crystal, space group, functional, result
BaLa2Ru, "R3m, #160", r²SCAN, site-resolved magnetic moment (Ba) -0.05 μB
HfMn2Ga5, I4/mmm, r²SCAN, site-resolved magnetic moment (Hf) -0.05 μB; site-resolved magnetic moment (Mn) 3.24 μB